Simulation summary

## monoclinic LaCsP2S6 (P2_1/c)
r²SCAN+U ΔSCF, scaled to measurement results
est. first 4f-to-5d transition energy of Ce(III) in absorption: 3.43 eV

## Ba3ZnO4 (Pnma)
r²SCAN+U ΔSCF, scaled to measurement results
est. first 4f-to-5d transition energy of Ce(III) in absorption: 2.89 eV